[r2SCAN] Ca3Mg7Pt4 (C2/m): stiffness coefficient c11 = 93.5 GPa, stiffness coefficient c12 = 54.6 GPa, stiffness coefficient c13 = 40.0 GPa, stiffness coefficient c22 = 93.3 GPa, stiffness coefficient c23 = 52.1 GPa, stiffness coefficient c33 = 93.9 GPa
[r2SCAN] Sc4RhPdCu2 (R-3m): stiffness coefficient c11 = 173 GPa, stiffness coefficient c12 = 84.9 GPa, stiffness coefficient c13 = 82.0 GPa, stiffness coefficient c33 = 176 GPa, stiffness coefficient c44 = 42.2 GPa, stiffness coefficient c14 = -4.2 GPa
[r2SCAN+rVV10] CsGdTe4 (P4/nbm): stiffness coefficient c11 = 59.4 GPa, stiffness coefficient c12 = 34.1 GPa, stiffness coefficient c13 = 13.5 GPa, stiffness coefficient c33 = 43.3 GPa, stiffness coefficient c44 = 12.9 GPa, stiffness coefficient c66 = 39.0 GPa
[r2SCAN] Sc3PdSe (Cmcm): stiffness coefficient c44 = 32.8 GPa, stiffness coefficient c55 = 36.3 GPa, stiffness coefficient c66 = 58.0 GPa
[r2SCAN+rVV10] La6As2P3Se (C2/m): stiffness coefficient c46 = -9.5 GPa
[r2SCAN+rVV10] InGaTe (P3m1): stiffness coefficient c11 = 62.5 GPa, stiffness coefficient c12 = 6.2 GPa, stiffness coefficient c13 = 33.7 GPa, stiffness coefficient c33 = 59.3 GPa, stiffness coefficient c44 = 31.4 GPa, stiffness coefficient c14 = -14.2 GPa
[r2SCAN] MgRuF6 (R-3): stiffness coefficient c11 = 57.4 GPa, stiffness coefficient c12 = -8.5 GPa, stiffness coefficient c13 = 27.1 GPa, stiffness coefficient c33 = 92.5 GPa, stiffness coefficient c44 = 47.0 GPa, stiffness coefficient c14 = -21.5 GPa
[r2SCAN] Ca3NiGa3Si2 (P-62m): stiffness coefficient c11 = 119 GPa, stiffness coefficient c12 = 38.8 GPa, stiffness coefficient c13 = 42.9 GPa, stiffness coefficient c33 = 142 GPa, stiffness coefficient c44 = 65.9 GPa
[r2SCAN+rVV10] CrHf3Se8 (R-3m): stiffness coefficient c11 = 99.9 GPa, stiffness coefficient c12 = 24.5 GPa, stiffness coefficient c13 = 17.6 GPa, stiffness coefficient c33 = 34.0 GPa, stiffness coefficient c44 = 4.0 GPa, stiffness coefficient c14 = 0.5 GPa
[r2SCAN+rVV10] AgInTeSe (Cc): stiffness coefficient c46 = -0.8 GPa
[r2SCAN] BaTe2O6 (Cmcm): stiffness coefficient c44 = 25.9 GPa, stiffness coefficient c55 = 64.7 GPa, stiffness coefficient c66 = 12.3 GPa
[r2SCAN+U] Sc2TiVO6 (R3): stiffness coefficient c15 = -8.7 GPa
[r2SCAN] Zr8FeRh3 (C222): stiffness coefficient c44 = 9.2 GPa, stiffness coefficient c55 = 17.2 GPa, stiffness coefficient c66 = 8.2 GPa
[r2SCAN] Ba2NbO(PO4)2F (P21): stiffness coefficient c44 = 48.7 GPa, stiffness coefficient c55 = 15.3 GPa, stiffness coefficient c66 = 21.8 GPa, stiffness coefficient c15 = 1.2 GPa, stiffness coefficient c25 = 3.1 GPa, stiffness coefficient c35 = 2.2 GPa
[r2SCAN] BaPt(PO4)2 (C2/m): stiffness coefficient c44 = 39.0 GPa, stiffness coefficient c55 = 38.0 GPa, stiffness coefficient c66 = 40.6 GPa, stiffness coefficient c15 = -12.1 GPa, stiffness coefficient c25 = -15.9 GPa, stiffness coefficient c35 = -21.0 GPa
[r2SCAN] K4PbO4 (P-1): stiffness coefficient c44 = 12.3 GPa, stiffness coefficient c55 = 14.0 GPa, stiffness coefficient c66 = 16.5 GPa, stiffness coefficient c14 = -2.4 GPa, stiffness coefficient c15 = 4.4 GPa, stiffness coefficient c16 = 0.5 GPa